Computed values

With r²SCAN, we obtain for NaY(CO3)2 (P-42m, tetragonal) a formation enthalpy of -2.18 eV/atom.

Calculations on ThMnNi4 (P6_3mc, hexagonal) with r²SCAN yield a formation enthalpy of -0.29 eV/atom.

Calculations on SrPtHg8 (P4/mmm, tetragonal) with r²SCAN yield a formation enthalpy of -0.16 eV/atom.

With PBE0, we obtain for K2NbO3(OH) (Cm) a formation enthalpy of -2.15 eV/atom.

With MACE-MPA-0 (machine-learned potential), we obtain for WSiC2 (P3m1) a formation enthalpy of 0.19 eV/atom.

Calculations on GaInO3 (R3c, rhombohedral) with MACE-MPA-0 (machine-learned potential) yield a formation enthalpy of -1.83 eV/atom.

With r²SCAN, we obtain for CrAl6 (Cmcm) a formation enthalpy of -0.04 eV/atom.

Calculations on K2MoO3Se (C2/m) with r2SCAN+rVV10 yield a formation enthalpy of -1.96 eV/atom.

Calculations on Hf2TaNbC4 (P4/mmm, tetragonal) with r²SCAN yield a formation enthalpy of -0.94 eV/atom.

Calculations on CrW3N6 (C2/m, monoclinic) with r²SCAN yield a formation enthalpy of -0.56 eV/atom.

With DFT-LDA, we obtain for zircon-type LuAsO4 a formation enthalpy of -2.63 eV/atom.

With PET-OMAD-S (machine-learned potential), we obtain for Ta2RuAl (I4/mmm, tetragonal) (remark: doubtful: it relaxed to a cell whose proportions differ from the given one's by over 8%) a formation enthalpy of -0.19 eV/atom.

Calculations on LaIrGeO (P4/nmm) with r²SCAN yield a formation enthalpy of -1.98 eV/atom.

With r2SCAN+rVV10, we obtain for Rb3Mg2PbBi3 (P2/c, monoclinic) a formation enthalpy of -0.50 eV/atom.

Calculations on La5Y4Mg11 (P4/mmm) (no spin) with r²SCAN yield a formation enthalpy of -0.09 eV/atom.

In experiments on TaC (Fm-3m), the formation enthalpy is -144.1 kJ/mol (298 K). With GGA-PBEsol, we obtain for zinc blende TaC a formation enthalpy of -0.05 eV/atom.